Computed values

According to r²SCAN+rVV10 shifted to the HSE06 gap, C6H8N10 (P21/c) has a zero-frequency electronic refractive index of 1.79, an electronic dielectric constant of 3.21, a n at 589 nm of 1.84, a double refraction at long wavelengths of 0.430, a double refraction for 589 nm light of 0.482 and a reciprocal dispersive power of 20. According to r²SCAN shifted to the HSE06 gap, Bi2YNa3S6 (C2/m) has a zero-frequency electronic refractive index of 2.63, an electronic dielectric constant of 6.92, a n at 589 nm of 2.86, a double refraction at long wavelengths of 0.208, a double refraction for 589 nm light of 0.284 and a reciprocal dispersive power of 8.9. At the r²SCAN+rVV10 shifted to the HSE06 gap level, C22H22Ag2N8O6S2 (P-1) shows a zero-frequency electronic refractive index of 1.79, an electronic dielectric constant of 3.22, a n at 589 nm of 1.84, a double refraction at long wavelengths of 0.233, a double refraction for 589 nm light of 0.269 and a reciprocal dispersive power of 21. According to r²SCAN+U shifted to the HSE06 gap, CrVO4-type TiPO4 (Cmcm) has a zero-frequency electronic refractive index of 1.81, an electronic dielectric constant of 3.29, a n at 589 nm of 1.85, a double refraction at long wavelengths of 0.123, a double refraction for 589 nm light of 0.136 and a reciprocal dispersive power of 35.